First-principles data

Formula	Symmetry	System	Theory	Remark	Result
ordered ScSb0.2P0.8	Immm	-	PBEsol	-	Debye temperature derived from elastic moduli 459.4 K
H1 N3	Cc	-	r²SCAN+rVV10	-	splitting of the top two valence bands 0.00 eV
Ag1 Ge2 O6 Sr1	C2/c	-	r²SCAN	has imaginary modes; without LO-TO splitting	highest phonon wavenumber at q = 0 (without LO–TO splitting) 863 cm-1
Mo1 O6 Te1 Zn1	P2_12_12	oxygen self-interstitial (O_i), Δμ at the growth limit of lowest defect ΔHf	r²SCAN+rVV10 with HSE06 band edges	-	defect formation energy with EF halfway between the VBM and CBM 2.44 eV
Ba1 Mo2 O6	P-1	NSP calculation	r²SCAN	-	theoretical density 5.39 g/cm^3; E_coh per atom 5.87 eV/atom; DOS at the Fermi level 0.054 per eV per atom
rhenium (0001)/silica (0001) (quartz type) interface	-	-	r²SCAN+rVV10	this method failed a lab check: a work of adhesion's change between two substrates	ideal work of separation (W_sep) 0.34 J/m2; work of adhesion (lesser of the work of separation and twice the metal surface energy) 0.34 J/m2; equilibrium wetting angle θeq 153 °
F6 V1 W1	R-3	-	r²SCAN+U	-	in-plane (ab) electron effective mass 2.7 m₀; effective electron mass in the c direction 2.7 m₀
Ru1 Y4 Zn3	P4/mmm	constrained to the Y4RuCu3 lattice	r²SCAN-L	-	calculated E_gap 0.00 eV
Al1 In1 Ti3 Zn1	I4/mmm	-	OFR2	-	atomic volume 16.4 Å³ per atom
Br4 Ca1 K2	C2/m	-	r²SCAN	-	calculated E_gap 4.98 eV
C10H18O4S2	P21/c	-	r²SCAN+rVV10	-	distance to the convex hull 224 meV atom⁻¹; E_coh per atom 4.27 eV/atom; theoretical density 1.42 g/cm^3
BaCuF6	R-3m	-	r²SCAN	-	unscreened Drude ħω_p 1.03 eV; minimum unscreened plasma energy over polarizations 0.27 eV; energy of the lowest plasmon mode 0.90 eV; photon-energy span of the clear window above the plasmon 0.43 eV; absorptance averaged over the solar spectrum in the opaque limit 81 %; visible light transmittance of a 10 nm film 77 %